Simulation summary

Calculations on mobile holes (h⁺) in rocksalt AgF (Fm-3m, No. 225) with HSE06 + SOC yield a Seebeck coefficient at 300 K (doping 1e+18 per cm³) of 835 μV/K, a Seebeck coefficient at 300 K (doping 1e+19 per cm³) of 637 μV/K, a Seebeck coefficient at 300 K (doping 1e+20 per cm³) of 438 μV/K and a Seebeck coefficient at 300 K (doping 1e+21 per cm³) of 240 μV/K.
Calculations on MgPd4Al3 (P4/mmm, No. 123) with DFT-r2SCAN yield a permittivity at 633 nm (ε1) of -8.5 and a permittivity at 633 nm (ε2) of 2.1.
With DFT-r2SCAN, we obtain for the xenotime-type ScAsO4(110) surface (t_film = 4.8 Å) a surface electron affinity of 4.24 eV.
Calculations on CaLa2Sb2 (P4/mbm, No. 127) with r2SCAN+rVV10 yield a permittivity at 633 nm (ε1) of 8.6 and a permittivity at 633 nm (ε2) of 10.
With DFT (LDA), we obtain for a 2D sheet of CoSeS (P3m1, No. 156) (number of layers: 1) a cleavage energy of 0.62 J/m2.
Calculations on EuAgP (P63/mmc, No. 194) with DFT-r2SCAN yield a magnetisation of 1.23 T and a spin polarisation at Fermi level of 100 %.
Calculations on mobile holes (h⁺) in Ag2VO2(AsO4) (P-1, No. 2) with r2SCAN + SOC (remark: The undoped crystal's own electrons and holes change the coefficient by 10 μV/K or more up to 10¹⁸ per cm³ at 900 K, and the second set's often at heavier doping and lower temperature too. Those values hang on the gap, and on giving electrons and holes the same relaxation time. r2SCAN usually makes a gap too narrow. HSE06 gives these bands a gap of 2.88 eV; The holes are so heavy that they may hop rather than move in bands, which the calculation assumes) yield a highest power factor over relaxation time (300 K) of 10 ×10¹⁰ W/(m K² s), a highest power factor over relaxation time (600 K) of 13 ×10¹⁰ W/(m K² s) and a highest power factor over relaxation time (900 K) of 13 ×10¹⁰ W/(m K² s).
With DFT-r2SCAN, we obtain for TiVRu2 (Fm-3m, No. 225) an energy of formation of -0.55 eV/atom.